{"formula": "In4Rh2SrY", "sg": "Amm2", "xc": "r²SCAN", "remark": "metallic, and in good metals electrons carry most of the heat", "bulk-to-shear modulus ratio": 2.73, "longitudinal sound velocity [km/s]": 3.88, "shear wave velocity [km/s]": 1.93, "average sound velocity [km/s]": 2.16, "T_D [K]": 228, "theoretical minimum κ_L [W/(m·K)]": 0.54}
{"formula": "GaNbO4", "sg": "I-4", "xc": "r²SCAN+rVV10", "bulk-to-shear modulus ratio": 0.82, "longitudinal sound velocity [km/s]": 2.43, "shear wave velocity [km/s]": 1.66, "average sound velocity [km/s]": 1.80, "T_D [K]": 188, "theoretical minimum κ_L [W/(m·K)]": 0.39}
{"formula": "C2Ca11N10", "sg": "P4_2/mnm", "xc": "r²SCAN", "bulk-to-shear modulus ratio": 2.39, "longitudinal sound velocity [km/s]": 6.63, "shear wave velocity [km/s]": 3.44, "average sound velocity [km/s]": 3.85, "T_D [K]": 452, "theoretical minimum κ_L [W/(m·K)]": 1.2}
{"formula": "OPSbSr4", "sg": "I4mm", "xc": "r²SCAN+rVV10", "bulk-to-shear modulus ratio": 1.52, "longitudinal sound velocity [km/s]": 4.57, "shear wave velocity [km/s]": 2.70, "average sound velocity [km/s]": 3.00, "T_D [K]": 292, "theoretical minimum κ_L [W/(m·K)]": 0.60}
{"formula": "PrAlGe", "sg": "I41md", "xc": "r²SCAN", "remark": "metallic, and in good metals electrons carry most of the heat", "bulk-to-shear modulus ratio": 1.41, "longitudinal sound velocity [km/s]": 5.18, "shear wave velocity [km/s]": 3.13, "average sound velocity [km/s]": 3.46, "T_D [K]": 364, "theoretical minimum κ_L [W/(m·K)]": 0.79}
{"formula": "Gd2Mo3O12", "sg": "C2/c", "xc": "r²SCAN", "bulk-to-shear modulus ratio": 2.58, "longitudinal sound velocity [km/s]": 4.52, "shear wave velocity [km/s]": 2.28, "average sound velocity [km/s]": 2.56, "T_D [K]": 318, "theoretical minimum κ_L [W/(m·K)]": 0.88}
{"formula": "Ga2La2Ru", "sg": "C2/m", "xc": "r²SCAN", "remark": "metallic, and in good metals electrons carry most of the heat", "bulk-to-shear modulus ratio": 2.51, "longitudinal sound velocity [km/s]": 3.72, "shear wave velocity [km/s]": 1.90, "average sound velocity [km/s]": 2.13, "T_D [K]": 222, "theoretical minimum κ_L [W/(m·K)]": 0.51}
{"formula": "Ga2Te2S", "sg": "Cc", "xc": "r²SCAN+rVV10", "bulk-to-shear modulus ratio": 1.49, "longitudinal sound velocity [km/s]": 3.39, "shear wave velocity [km/s]": 2.02, "average sound velocity [km/s]": 2.24, "T_D [K]": 218, "theoretical minimum κ_L [W/(m·K)]": 0.44}
{"formula": "O9Sr2V3", "sg": "Cc", "xc": "r²SCAN+U", "bulk-to-shear modulus ratio": 2.27, "longitudinal sound velocity [km/s]": 5.82, "shear wave velocity [km/s]": 3.07, "average sound velocity [km/s]": 3.43, "T_D [K]": 431, "theoretical minimum κ_L [W/(m·K)]": 1.2}
{"formula": "Sc2CoPdC", "sg": "P4/mmm", "xc": "r²SCAN", "remark": "metallic, and in good metals electrons carry most of the heat", "bulk-to-shear modulus ratio": 2.06, "longitudinal sound velocity [km/s]": 6.15, "shear wave velocity [km/s]": 3.34, "average sound velocity [km/s]": 3.73, "T_D [K]": 450, "theoretical minimum κ_L [W/(m·K)]": 1.2}
{"formula": "Ag8Al4Y", "sg": "I4/mmm", "xc": "r²SCAN", "remark": "metallic, and in good metals electrons carry most of the heat", "bulk-to-shear modulus ratio": 2.74, "longitudinal sound velocity [km/s]": 4.42, "shear wave velocity [km/s]": 2.19, "average sound velocity [km/s]": 2.46, "T_D [K]": 281, "theoretical minimum κ_L [W/(m·K)]": 0.72}
{"formula": "AgRu4Y5", "sg": "P4/mmm", "xc": "r²SCAN", "remark": "metallic, and in good metals electrons carry most of the heat", "bulk-to-shear modulus ratio": 2.32, "longitudinal sound velocity [km/s]": 4.54, "shear wave velocity [km/s]": 2.38, "average sound velocity [km/s]": 2.66, "T_D [K]": 290, "theoretical minimum κ_L [W/(m·K)]": 0.69}
{"formula": "Zn3In2Se6", "sg": "R3", "xc": "r²SCAN+rVV10", "bulk-to-shear modulus ratio": 2.05, "longitudinal sound velocity [km/s]": 3.76, "shear wave velocity [km/s]": 2.05, "average sound velocity [km/s]": 2.28, "T_D [K]": 232, "theoretical minimum κ_L [W/(m·K)]": 0.51}
{"formula": "CuSr6Zn5", "sg": "Cmmm", "xc": "r²SCAN", "remark": "metallic, and in good metals electrons carry most of the heat", "bulk-to-shear modulus ratio": 1.63, "longitudinal sound velocity [km/s]": 3.45, "shear wave velocity [km/s]": 2.00, "average sound velocity [km/s]": 2.22, "T_D [K]": 216, "theoretical minimum κ_L [W/(m·K)]": 0.44}
{"formula": "Mn2PdPt9", "sg": "P4/mmm", "xc": "r²SCAN", "remark": "metallic, and in good metals electrons carry most of the heat", "bulk-to-shear modulus ratio": 2.76, "longitudinal sound velocity [km/s]": 4.36, "shear wave velocity [km/s]": 2.16, "average sound velocity [km/s]": 2.42, "T_D [K]": 292, "theoretical minimum κ_L [W/(m·K)]": 0.79}
{"formula": "CaSnF6", "sg": "P312", "xc": "r²SCAN", "bulk-to-shear modulus ratio": 1.85, "longitudinal sound velocity [km/s]": 3.91, "shear wave velocity [km/s]": 2.19, "average sound velocity [km/s]": 2.44, "T_D [K]": 293, "theoretical minimum κ_L [W/(m·K)]": 0.75}
{"formula": "LaYZn2Ga2", "sg": "P3m1", "xc": "r²SCAN", "remark": "metallic, and in good metals electrons carry most of the heat", "bulk-to-shear modulus ratio": 1.36, "longitudinal sound velocity [km/s]": 4.77, "shear wave velocity [km/s]": 2.91, "average sound velocity [km/s]": 3.21, "T_D [K]": 344, "theoretical minimum κ_L [W/(m·K)]": 0.76}
{"formula": "Hf2NbZn6", "sg": "P6/mmm", "xc": "r²SCAN", "remark": "metallic, and in good metals electrons carry most of the heat", "bulk-to-shear modulus ratio": 1.56, "longitudinal sound velocity [km/s]": 4.99, "shear wave velocity [km/s]": 2.93, "average sound velocity [km/s]": 3.25, "T_D [K]": 383, "theoretical minimum κ_L [W/(m·K)]": 0.95}
{"formula": "Ag3Sn4Sr2Zn", "sg": "P-4m2", "xc": "r²SCAN", "remark": "metallic, and in good metals electrons carry most of the heat", "bulk-to-shear modulus ratio": 3.36, "longitudinal sound velocity [km/s]": 3.40, "shear wave velocity [km/s]": 1.57, "average sound velocity [km/s]": 1.77, "T_D [K]": 180, "theoretical minimum κ_L [W/(m·K)]": 0.42}
{"formula": "CaCo2GeN", "sg": "Cmcm", "xc": "r²SCAN", "remark": "metallic, and in good metals electrons carry most of the heat", "bulk-to-shear modulus ratio": 1.67, "longitudinal sound velocity [km/s]": 6.10, "shear wave velocity [km/s]": 3.52, "average sound velocity [km/s]": 3.91, "T_D [K]": 488, "theoretical minimum κ_L [W/(m·K)]": 1.3}
{"formula": "BaHg2O2Cl2", "sg": "P4/mbm", "xc": "r²SCAN", "bulk-to-shear modulus ratio": 3.56, "longitudinal sound velocity [km/s]": 3.11, "shear wave velocity [km/s]": 1.41, "average sound velocity [km/s]": 1.59, "T_D [K]": 168, "theoretical minimum κ_L [W/(m·K)]": 0.42}
{"formula": "FeHf3Ru2", "sg": "P4/mmm", "xc": "r²SCAN", "remark": "metallic, and in good metals electrons carry most of the heat", "bulk-to-shear modulus ratio": 1.90, "longitudinal sound velocity [km/s]": 4.94, "shear wave velocity [km/s]": 2.75, "average sound velocity [km/s]": 3.06, "T_D [K]": 358, "theoretical minimum κ_L [W/(m·K)]": 0.90}
{"formula": "Ga2OSc4", "sg": "I4/mmm", "xc": "r²SCAN", "remark": "metallic, and in good metals electrons carry most of the heat", "bulk-to-shear modulus ratio": 1.56, "longitudinal sound velocity [km/s]": 6.36, "shear wave velocity [km/s]": 3.74, "average sound velocity [km/s]": 4.15, "T_D [K]": 467, "theoretical minimum κ_L [W/(m·K)]": 1.1}
{"formula": "BaSrAgAu", "sg": "Amm2", "xc": "r²SCAN", "remark": "metallic, and in good metals electrons carry most of the heat", "bulk-to-shear modulus ratio": 2.21, "longitudinal sound velocity [km/s]": 2.75, "shear wave velocity [km/s]": 1.46, "average sound velocity [km/s]": 1.63, "T_D [K]": 152, "theoretical minimum κ_L [W/(m·K)]": 0.31}